[MACE-MPA-0 (machine-learned potential)] Sn₂Ni₃Cu₂ in R3̄m: C44 = 13.47 GPa, ν (Hill average) = 0.395, vL (polycrystal) = 4.048 km/s, transverse sound velocity vt of the polycrystalline aggregate = 1.687 km/s, θD from elastic constants = 233.3 K
[r2SCAN] RhPO4 in Imma: square root of the per-axis mean-square displacement (MSD) of Rh at 298 K = 0.054 Å, square root of the per-axis mean-square displacement (MSD) of P at 298 K = 0.060 Å, square root of the per-axis mean-square displacement (MSD) of O at 298 K = 0.078 Å
[r²SCAN+rVV10] In₂LiNaCl₄ in P1: conduction-band density-of-states effective mass = 0.47 mₑ, CB effective density of states at 300 K = 8.2e+18 per cm³, energy offset of the second conduction band from the first = 1.46 eV, effective mass (holes) = 0.44 mₑ, valence band DOS mass = 0.60 mₑ, Nv at 300 K = 1.2e+19 per cm³
[r2SCAN] B₂₂P₃S₄ in P3̄m1: total (electronic + ionic) dielectric constant = 6.5